First-principles data

Q: What does hybrid DFT (HSE06) give for cubic CrAs2 (Pa-3) (remark: doubtful: it includes the strain energy of another functional's geometry)?
A: The total-energy difference E − E_C2/m is -247.8 meV atom⁻¹.